Calculated properties

At the r2SCAN level, orthorhombic Mg6Y5La [Cmmm, #65] shows a unit cell volume of 679.9 Å³ and a number of formula units Z of 2.
According to AM05, Ag5Al [P4/mmm] has a volume of the unit cell (6 atoms) of 98.41 Å³.
At the r2SCAN level, ZrCo12B6 [R-3m] shows a unit cell volume (hexagonal axes, Z = 3) of 543.2 Å³.
According to PBE, tetragonal Co2LuGe2 [I4/mmm, #139] has a unit cell volume (10 atoms) of 154.5 Å³.
At the SevenNet-0 (machine-learned potential) level, monoclinic Cd2BaCs2Se4 [C2/m, #12] shows a cell volume (Z = 2) of 666.8 Å³.
At the PBEsol level, Zn2SiO4-III shows a conventional cell volume of 346.9 Å³ and a number of formula units Z of 4.
At the vdW-DF level, cubic Pt [Fm-3m, #225] shows a volume of the unit cell (4 atoms) of 65.78 Å³.
At the LDA level, rock-salt InN [Fm-3m, #225] shows a cell volume V of 99.51 Å³ and a number of formula units Z of 4.
At the r2SCAN level, cubic VFe2O4 [Fd-3m, #227] shows a conventional cell volume of 592.5 Å³ and a number of atoms in the cell of 56.
At the r2SCAN level, MgTiCu2Ga2 [P-3m1] shows a unit-cell volume of 90.65 Å³ and a number of atoms in the cell of 6.
According to HSEsol, cubic Sr3KGeCl3 [Pm-3m, #221] has a unit cell volume (Z = 1) of 238.2 Å³ and a volume per atom of 29.77 Å³.
According to PBE0+SOC, rhombohedral Li2SiWO6 [R3, #146] has a cell volume (hexagonal axes, 30 atoms) of 291.0 Å³ and a volume per atom of 9.699 Å³.
According to PBEsol, tetragonal AuCs2PCl6 [P4/mmm, #123] has a unit cell volume (Z = 1) of 265.2 Å³.
At the PBEsol level, tetragonal Y3O4Cl [P4/mmm, #123] shows a conventional cell volume of 130.7 Å³ and a number of atoms in the cell of 8.
According to LDA, rhombohedral Pb2NI [R-3m, #166] has a unit-cell volume (hexagonal axes) of 288.5 Å³, a number of formula units Z of 3 and a volume per atom of 24.04 Å³.
At the PET-OMAD-S+D3(BJ) (machine-learned potential) level, SrCl2 [P-3m1] shows a cell volume V (3 atoms) of 87.92 Å³.